Calculated properties

| Formula | Symmetry | Functional | Result |
|---|---|---|---|
| Ag4CuTe3Se8 | C2/m | r²SCAN | average Bader volume per Ag atom 20.1 Å³; average Bader volume per Cu atom 13.6 Å³; average Bader volume per Te atom 25.5 Å³; average Bader volume per Se atom 25.2 Å³ |
| Lu2C3N6 | R32, rhombohedral | r²SCAN | average Bader volume per Lu atom 13.4 Å³; average Bader volume per C atom 6.6 Å³; average Bader volume per N atom 18.4 Å³ |
| FeLaGe | P4/nmm, tetragonal | r²SCAN | average Bader volume per La atom 25.4 Å³; average Bader volume per Fe atom 14.1 Å³; average Bader volume per Ge atom 25.1 Å³ |
| ScBi2Na3Se6 | C2/m, monoclinic | r2SCAN+rVV10 | average Bader volume per Na atom 9.6 Å³; average Bader volume per Bi atom 23.0 Å³; average Bader volume per Sc atom 11.1 Å³; average Bader volume per Se atom 36.0 Å³ |
| C22H36MnN6O12 | P-1 | r2SCAN+rVV10 | average Bader volume per N atom 12.4 Å³; average Bader volume per H atom 5.4 Å³; average Bader volume per Mn atom 10.7 Å³; average Bader volume per C atom 7.5 Å³; average Bader volume per O atom 17.2 Å³ |
| Cu2SrSb2 | P4/nmm, tetragonal | r²SCAN | average Bader volume per Sr atom 19.5 Å³; average Bader volume per Cu atom 16.7 Å³; average Bader volume per Sb atom 29.6 Å³ |
| Ba2Zn3Ge | Fmmm | r²SCAN | average Bader volume per Ba atom 29.7 Å³; average Bader volume per Zn atom 25.4 Å³; average Bader volume per Ge atom 32.8 Å³ |
| Ca6N3Br2Cl | P-3m1, trigonal | r²SCAN | average Bader volume per Ca atom 13.2 Å³; average Bader volume per N atom 21.5 Å³; average Bader volume per Br atom 32.8 Å³; average Bader volume per Cl atom 29.1 Å³ |
| Al4Ta2Ca | I4/mmm, tetragonal | r²SCAN | average Bader volume per Ca atom 13.3 Å³; average Bader volume per Ta atom 21.6 Å³; average Bader volume per Al atom 18.6 Å³ |
| C6H38B2MgN18 | R-3, rhombohedral | r2SCAN+rVV10 | average Bader volume per Mg atom 5.0 Å³; average Bader volume per B atom 3.7 Å³; average Bader volume per C atom 4.9 Å³; average Bader volume per N atom 16.3 Å³; average Bader volume per H atom 4.9 Å³ |
| Rh2RuFe | P4/mmm, tetragonal | r²SCAN | average Bader volume per Fe atom 10.4 Å³; average Bader volume per Ru atom 13.6 Å³; average Bader volume per Rh atom 14.7 Å³ |
| AlTi2B2 | P4/mbm, tetragonal | r²SCAN | average Bader volume per Ti atom 9.4 Å³; average Bader volume per Al atom 8.4 Å³; average Bader volume per B atom 14.2 Å³ |
| Mo2TaTe2Se4 | P3m1, trigonal | r2SCAN+rVV10 | average Bader volume per Ta atom 15.7 Å³; average Bader volume per Mo atom 14.2 Å³; average Bader volume per Te atom 31.0 Å³; average Bader volume per Se atom 25.8 Å³ |
| NdCl3·6H2O | P2/c | r2SCAN+rVV10 | average Bader volume per Nd atom 16.4 Å³; average Bader volume per O atom 17.6 Å³; average Bader volume per H atom 2.1 Å³; average Bader volume per Cl atom 33.0 Å³ |
| Pt2ZrY2 | P4/mbm, tetragonal | r²SCAN | average Bader volume per Y atom 16.0 Å³; average Bader volume per Zr atom 21.0 Å³; average Bader volume per Pt atom 30.1 Å³ |
| ZnPtPd3 | C2/c, monoclinic | r²SCAN | average Bader volume per Pd atom 15.1 Å³; average Bader volume per Pt atom 17.4 Å³; average Bader volume per Zn atom 10.8 Å³ |
| Cu2AuPSe4 | I-42m | r²SCAN | average Bader volume per Cu atom 14.8 Å³; average Bader volume per Au atom 25.8 Å³; average Bader volume per P atom 16.4 Å³; average Bader volume per Se atom 25.2 Å³ |
| MoTi2Hf | Immm, orthorhombic | r²SCAN | average Bader volume per Hf atom 18.4 Å³; average Bader volume per Ti atom 13.9 Å³; average Bader volume per Mo atom 25.6 Å³ |
| Pd9Ga2Te | P4/mmm | r²SCAN | average Bader volume per Pd atom 15.7 Å³; average Bader volume per Ga atom 12.2 Å³; average Bader volume per Te atom 18.4 Å³ |
| Zn3Ni20B6 | Fm-3m, cubic | r²SCAN | average Bader volume per Ni atom 10.3 Å³; average Bader volume per Zn atom 10.7 Å³; average Bader volume per B atom 7.1 Å³ |
| GaCuBr4 | P-42c, tetragonal | r2SCAN+rVV10 | average Bader volume per Cu atom 15.6 Å³; average Bader volume per Ga atom 12.8 Å³; average Bader volume per Br atom 34.8 Å³ |
| La8Si5As | I-4 | r²SCAN | average Bader volume per La atom 24.6 Å³; average Bader volume per Si atom 34.8 Å³; average Bader volume per As atom 34.3 Å³ |
| GdFeO3-type VYO3 | - | r2SCAN+U | average Bader volume per Y atom 12.0 Å³; average Bader volume per V atom 7.8 Å³; average Bader volume per O atom 12.2 Å³ |
| PdF2 | P21/c, monoclinic | r2SCAN+rVV10 | average Bader volume per Pd atom 16.2 Å³; average Bader volume per F atom 12.0 Å³ |